Computed values

r2SCAN run on TaVMo2 (space group Pmma) finished: ΔE_hull = 38 meV atom⁻¹, cohesive energy Ec = 6.11 eV atom⁻¹, N(EF) = 0.66 per eV per atom, bare electronic specific heat coefficient γ = 6.24 mJ/(mol K²), density = 11.34 g/cm3, energy of formation including the spin-orbit interaction = -0.139 eV atom⁻¹
r2SCAN run on AuHfPdTi (space group P4mm) finished: ΔE_hull = 72 meV atom⁻¹, cohesive energy Ec = 5.22 eV atom⁻¹, N(EF) = 0.53 per eV per atom, bare electronic specific heat coefficient γ = 4.96 mJ/(mol K²), density = 12.59 g/cm3, energy of formation including the spin-orbit interaction = -0.591 eV atom⁻¹
r2SCAN run on thiospinel CuS4V2 finished: ΔE_hull = 20 meV atom⁻¹, cohesive energy Ec = 4.58 eV atom⁻¹, N(EF) = 0.53 per eV per atom, bare electronic specific heat coefficient γ = 8.75 mJ/(mol K²), density = 4.07 g/cm3; vs measured: density = 4.12 g/cm³ (spinel, X-ray density)
r2SCAN run on Ge2In3Mg3Rh (space group P-62m) finished: ΔE_hull = 102 meV atom⁻¹, cohesive energy Ec = 3.08 eV atom⁻¹, N(EF) = 0.30 per eV per atom, bare electronic specific heat coefficient γ = 6.39 mJ/(mol K²), density = 6.07 g/cm3
r2SCAN run on Ni4ScSi4Zr2 (space group Immm) finished: ΔE_hull = 11 meV atom⁻¹, cohesive energy Ec = 5.68 eV atom⁻¹, N(EF) = 0.57 per eV per atom, bare electronic specific heat coefficient γ = 14.6 mJ/(mol K²), density = 6.11 g/cm3
r2SCAN run on S6Y5 (space group C2/m) finished: ΔE_hull = 0.0 meV atom⁻¹, cohesive energy Ec = 5.85 eV atom⁻¹, N(EF) = 0.37 per eV per atom, bare electronic specific heat coefficient γ = 9.6 mJ/(mol K²), density = 4.21 g/cm3
r2SCAN run on Ni6SiZr2 (space group C2/m) finished: ΔE_hull = 19 meV atom⁻¹, cohesive energy Ec = 5.46 eV atom⁻¹, N(EF) = 0.68 per eV per atom, bare electronic specific heat coefficient γ = 14.40 mJ/(mol K²), density = 8.15 g/cm3
r2SCAN run on Mg12RhCu6 (space group Im-3) finished: ΔE_hull = 80 meV atom⁻¹, cohesive energy Ec = 2.67 eV atom⁻¹, N(EF) = 0.25 per eV per atom, bare electronic specific heat coefficient γ = 11.4 mJ/(mol K²), density = 3.90 g/cm3
r2SCAN run on CuGaRhZn (space group F-43m) finished: ΔE_hull = 75 meV atom⁻¹, cohesive energy Ec = 3.76 eV atom⁻¹, N(EF) = 0.39 per eV per atom, bare electronic specific heat coefficient γ = 3.68 mJ/(mol K²), density = 9.53 g/cm3
r2SCAN run on Al3CoHf3Ni2 (space group P-62m) finished: ΔE_hull = 23 meV atom⁻¹, cohesive energy Ec = 5.48 eV atom⁻¹, N(EF) = 0.54 per eV per atom, bare electronic specific heat coefficient γ = 11.43 mJ/(mol K²), density = 9.52 g/cm3, energy of formation including the spin-orbit interaction = -0.605 eV atom⁻¹
r2SCAN run on CoMoP2 (space group P63/mmc) finished: ΔE_hull = 0.0 meV atom⁻¹, cohesive energy Ec = 4.90 eV atom⁻¹, N(EF) = 0.45 per eV per atom, bare electronic specific heat coefficient γ = 4.28 mJ/(mol K²), density = 6.90 g/cm3
r2SCAN run on Ir3Mn (space group I4/mmm) finished: ΔE_hull = 16 meV atom⁻¹, cohesive energy Ec = 6.39 eV atom⁻¹, N(EF) = 0.88 per eV per atom, bare electronic specific heat coefficient γ = 8.32 mJ/(mol K²), density = 18.8 g/cm3, energy of formation including the spin-orbit interaction = -0.243 eV atom⁻¹